Computed values

Crystal  Space group  Method  Result
Th₂Hg₃Sn₃  Pmmm  DFT-r2SCAN  unscreened Drude plasma frequency ħω_p 5.04 eV; smallest eigenvalue of the unscreened plasma frequency tensor 4.83 eV; energy of the lowest plasmon mode 12.98 eV; −Re(ε)/Im(ε) at a wavelength of 633 nm 0.62; solar absorptance of an opaque sample 30 %; visible light transmittance of a 10 nm film 25 %
Np₂Sb  P6₃/mmc  DFT-r2SCAN  unscreened Drude plasma frequency ħω_p 2.40 eV; smallest eigenvalue of the unscreened plasma frequency tensor 1.84 eV; energy of the lowest plasmon mode 15.76 eV; solar absorptance of an opaque sample 45 %; visible light transmittance of a 10 nm film 18 %; width of the hyperbolic region 0.00 eV
TiIr₆Al₅  Immm  DFT-r2SCAN  unscreened Drude plasma frequency ħω_p 3.41 eV; smallest eigenvalue of the unscreened plasma frequency tensor 1.55 eV; energy of the lowest plasmon mode 21.36 eV; solar absorptance of an opaque sample 49 %; visible light transmittance of a 10 nm film 29 %; width of the hyperbolic region 0.03 eV
RaTl₃  P6₃/mmc  DFT-r2SCAN  unscreened Drude plasma frequency ħω_p 3.67 eV; smallest eigenvalue of the unscreened plasma frequency tensor 2.73 eV; energy of the lowest plasmon mode 8.93 eV; −Re(ε)/Im(ε) at a wavelength of 633 nm 0.27; solar absorptance of an opaque sample 38 %; visible light transmittance of a 10 nm film 24 %
CaMgAg₂  P4/mmm  DFT-r2SCAN  unscreened Drude plasma frequency ħω_p 6.57 eV; energy of the lowest plasmon mode 9.57 eV; −Re(ε)/Im(ε) at a wavelength of 633 nm 1.4; solar absorptance of an opaque sample 21 %; visible light transmittance of a 10 nm film 34 %; width of the hyperbolic region 0.00 eV
MoNi₂Au  P4/mmm  DFT-r2SCAN  unscreened Drude plasma frequency ħω_p 5.95 eV; smallest eigenvalue of the unscreened plasma frequency tensor 5.28 eV; energy of the lowest plasmon mode 11.06 eV; −Re(ε)/Im(ε) at a wavelength of 633 nm 0.08; solar absorptance of an opaque sample 33 %; visible light transmittance of a 10 nm film 15 %
Sr₂MgIn₄Al₃  P4̄m2  DFT-r2SCAN  unscreened Drude plasma frequency ħω_p 4.01 eV; smallest eigenvalue of the unscreened plasma frequency tensor 1.99 eV; energy of the lowest plasmon mode 11.59 eV; solar absorptance of an opaque sample 40 %; visible light transmittance of a 10 nm film 15 %; width of the hyperbolic region 0.16 eV
CaZn₂Si₂  I4/mmm  DFT-r2SCAN  unscreened Drude plasma frequency ħω_p 4.17 eV; smallest eigenvalue of the unscreened plasma frequency tensor 3.50 eV; energy of the lowest plasmon mode 14.45 eV; solar absorptance of an opaque sample 50 %; visible light transmittance of a 10 nm film 18 %; width of the hyperbolic region 0.01 eV
Rh₆Al₂B  Fm3̄m  DFT-r2SCAN  unscreened Drude plasma frequency ħω_p 5.03 eV; energy of the lowest plasmon mode 16.51 eV; −Re(ε)/Im(ε) at a wavelength of 633 nm 0.04; solar absorptance of an opaque sample 35 %; visible light transmittance of a 10 nm film 16 %; average interband contribution to Im(ε) in the 800–2500 nm range 41
zirconium monosulfide (ZrS)  P4/nmm  DFT-r2SCAN  unscreened Drude plasma frequency ħω_p 5.85 eV; smallest eigenvalue of the unscreened plasma frequency tensor 2.69 eV; energy of the lowest plasmon mode 3.57 eV; width of the transparent region above the plasmon frequency 0.00 eV; −Re(ε)/Im(ε) at a wavelength of 633 nm 0.48; solar absorptance of an opaque sample 39 %
SrMg3Ga2  C2/m  DFT-r2SCAN  unscreened Drude plasma frequency ħω_p 3.81 eV; smallest eigenvalue of the unscreened plasma frequency tensor 2.76 eV; energy of the lowest plasmon mode 11.54 eV; −Re(ε)/Im(ε) at a wavelength of 633 nm 0.16; solar absorptance of an opaque sample 38 %; visible light transmittance of a 10 nm film 20 %